DFT results

We ran r²SCAN on InAl4As3Sb2 (Cm) and found that its cell volume per atom is 26.3 Å³/atom.